Compound	Space group	Method	Result
Rb2TlInO4	P2/m	HSE06	theoretical minimum direct energy gap 2.69 eV; theoretical SOC-corrected band gap 2.46 eV; theoretical direct band gap with SOC 2.67 eV
Lu6WO12	R-3	HSE06	theoretical minimum direct energy gap 4.37 eV